Simulation summary

tetragonal K2Sr(OH)2Se·6H2O in P4mm, no. 99 by r2SCAN+rVV10 => volume 9.8 Å³ per atom
D022 VAl3, -1.6% axial strain in the [110] direction by GGA-PBEsol => volume 14.2 Å³ per atom
rhombohedral NaLuO2 in R-3m, no. 166 by HSE06 hybrid DFT => volume 13.2 Å³ per atom
rhombohedral Ba3Ag2Ge2Te in R-3m, no. 166 by GGA-PBEsol => volume 30.8 Å³ per atom